Simulation summary

Compound	Symmetry	System	Theory	Remark	Result
SrZnAsH	P3m1	-	r²SCAN	-	ΔH$_{f}$ -0.85 eV per atom
MgMnO$_{2}$	R$\bar{3}$m	temperature: 300, grain: 20	HSE	without scattering by spins	largest eigenvalue of the κ$_{l}$ tensor at 300 K (HSE06 + BTE) 12.26 W m-1 K-1; average isotopically pure lattice thermal conductivity at 300 K (BTE, HSE06) 11.95 W m-1 K-1; κ$_{ph}$(300 K) along a from HSE06 Boltzmann transport calculations 12.26 W m-1 K-1; bb component of the lattice thermal conductivity tensor at 300 K (BTE with HSE06 force constants) 12.26 W m-1 K-1; lattice thermal conductivity along the c axis at 300 K (BTE, HSE06) 10.89 W m-1 K-1
CoIrNb$_{2}$Sn$_{2}$	Pm	-	r²SCAN	-	r2SCAN-calculated gap in the absence of spin-orbit effects 0.96 eV
Cr$_{2}$Mn$_{3}$Ti	P4/mmm	-	r²SCAN	-	interband contribution to ε$_{2}$ at 3 eV 16; interband contribution to ε$_{2}$ at 5 eV 10